{"formula": "CuAl3P2Se2", "sg": "P-4m2", "xc": "full matrix elements in PBEsol, on HSE06's bands", "μ_h from full matrix elements [cm²/Vs]": 53}